At the the study of adsorption in HSE06 (starting from r²SCAN's structures) level, a (111)-oriented surface of zirconium nickel nitride (Zr4Ni2N) [Fd-3m, No. 227] (remark: on one of two sides that nearly tie) shows an adsorption energy of H by HSE06 of -0.947 eV.
According to the study of adsorption in HSE06 (starting from r²SCAN+rVV10's structures), a (001)-oriented As2 B1 Rb3 surface [Immm, No. 71] (slab: large) has an adsorption energy of H by HSE06 of 0.56 eV.